Simulation summary

- monoclinic C16H14N2O (P21/m): r2SCAN+rVV10 electric field gradient (EFG) V_zz at oxygen nuclei -14.7 ×10²¹ V/m², asymmetry parameter η of the O EFG tensor 0.07, O quadrupolar coupling magnitude 9.09 MHz, highest ν_NQR(O) 2.72 MHz
- orthorhombic GdIr2B2 (gadolinium iridium boride) (Fddd): r2SCAN electric field gradient (EFG) V_zz at gadolinium nuclei 17.4 ×10²¹ V/m², asymmetry parameter η of the Gd EFG tensor 0.07, Gd quadrupolar coupling magnitude 535 MHz, highest ν_NQR(Gd) 268 MHz, electric field gradient (EFG) V_zz at boron nuclei 1.35 ×10²¹ V/m², asymmetry parameter η of the B EFG tensor 0.95